Computed values

We ran derived from AMSET without the carriers' screening of phonons (r2SCAN's bands fitted to HSE06's, with spin-orbit coupling), and from the phonons' Boltzmann equation (r2SCAN+rVV10) on Ba2AuP (space group Fm-3m) (temperature: 300) and found that its n-type zT_max at 600 K with κ_lat extrapolated from 300 K is 1.90.